ZnB2O4 (space group C2/c), lanthanum substitutional on zinc | the study of a defect in HSE06 (on r2SCAN's structures) | HSE06 depth of the La donor level below the CBM 0.84 eV | HSE06 defect acceptor level above the VBM 5.94 eV | depth of the deepest CTL from the closest band edge (HSE06 hybrid functional) 0.84 eV